According to PBEsol, Mg3ZnS4 (space group Pm-3m) has a conventional cell volume of 135.9 Å³ and a number of formula units Z of 1.